Computed values

Task: estimate the DFT-HSE06 result for InCd2CuS4 in I-42m, tetragonal.
Answer: unit cell volume 375.5 Å³ and number of formula units Z 2

Task: estimate the DFT-HSE06 result for AlAuHf in F-43m, cubic.
Answer: unit cell volume 242.1 Å³ and number of atoms in the cell 12

Q: What does DFT-r2SCAN give for Pt5B2 in C2/c, monoclinic?
A: The unit cell volume (28 atoms) is 375.6 Å³.

Task: estimate the DFT-HSE06 result for Ba2SiAl in R3m, rhombohedral (remark: doubtful: the cell's symmetry or starting geometry may have kept it from a lower structure).
Answer: unit cell volume (hexagonal axes) 452.0 Å³ and number of formula units Z 3

Q: What does DFT-r2SCAN give for CrNa2H5 in Pnma, orthorhombic?
A: The unit cell volume is 339.5 Å³ and the number of atoms in the cell is 32.

Task: estimate the DFT-PBEsol result for GaMn3 in Fm-3m, cubic.
Answer: unit cell volume 185.9 Å³ and number of formula units Z 4

Task: estimate the PBE+D3(BJ) result for CdI2-type HfSe2.
Answer: unit cell volume 72.85 Å³ and number of formula units Z 1

Task: estimate the DFT-r2SCAN result for Sc2TeSe2 in C2/m, monoclinic.
Answer: unit cell volume 526.6 Å³ and number of formula units Z 4

Task: estimate the DFT-r2SCAN result for Bi3Sb2Se in C2/m, monoclinic.
Answer: unit cell volume (12 atoms) 370.9 Å³

Q: What does DFT-r2SCAN give for Sc16Pt15FeO56 in C2/m, monoclinic?
A: The unit cell volume is 1911 Å³, the number of formula units Z is 2 and the volume per atom is 10.86 Å³.

Task: estimate the DFT-r2SCAN result for Cu2Sr3P4 in C2/m, monoclinic.
Answer: unit cell volume (18 atoms) 388.6 Å³

Task: estimate the DFT-PBEsol result for WC-type ZrTe.
Answer: unit cell volume (Z = 1) 46.59 Å³

Task: estimate the MS2 result for In2Au in Fm-3m, cubic.
Answer: unit cell volume 274.7 Å³ and number of formula units Z 4

Task: estimate the r2SCAN+U+rVV10 result for Sr2FeO3Br in P4/nmm.
Answer: unit cell volume 233.9 Å³, number of formula units Z 2 and volume per atom 16.71 Å³

Task: estimate the DFT-r2SCAN result for Ge7Si in Cm, monoclinic.
Answer: unit cell volume 358.9 Å³, number of formula units Z 2 and volume per atom 22.43 Å³

Q: What does DFT (LDA) give for Mn3S4 in Fd-3m (remark: not the ground state; doubtful)?
A: The unit cell volume is 877.2 Å³ and the number of formula units Z is 8.

Task: estimate the DFT-HSE06 result for Mg4SrBa3 in Im-3m, cubic.
Answer: unit cell volume 656.6 Å³ and number of formula units Z 2

Q: What does MACE-MPA-0 (machine-learned potential) give for δ-WN?
A: The unit cell volume (Z = 1) is 19.68 Å³.

Q: What does r2SCAN+rVV10 give for tetragonal AgI?
A: The unit cell volume is 124.3 Å³ and the number of formula units Z is 2.

Q: What does optB86b-vdW give for α-Fe2O3 in R-3c?
A: The unit cell volume (hexagonal axes) is 293.7 Å³ and the number of formula units Z is 6.

Task: estimate the GFN1-xTB (tight binding) result for NiNb7 in R-3m, rhombohedral.
Answer: unit cell volume (hexagonal axes, Z = 6) 893.4 Å³

Q: What does DFT-r2SCAN give for Ag2BaSiS4 in I222, orthorhombic?
A: The unit cell volume (16 atoms) is 371.0 Å³.

Task: estimate the DFT-r2SCAN result for Mo2Mn3Al in Cmmm.
Answer: unit cell volume 152.8 Å³ and number of formula units Z 2

Q: What does mBEEF give for Nb3W4 in I4/mmm, tetragonal?
A: The unit cell volume is 226.8 Å³ and the number of atoms in the cell is 14.